Computed values

compound  space group  theory  cell volume (5 atoms) [Å³]  volume per atom [Å³]
Li2CdSTe  #156  PBEsol  108.5  21.70